1. Li5MgAu6 (space group P2/m): r2SCAN meta-GGA mean Bader charge (Li) 0.86 e, mean Bader charge (Mg) 1.62 e, mean Bader charge (Au) -0.99 e
2. triclinic C₁₄H₁₇N₃O₂ (space group #2): r2SCAN+rVV10 mean Bader charge (C) 0.25 e, mean Bader charge (H) 0.16 e, mean Bader charge (O) -1.17 e, mean Bader charge (N) -1.28 e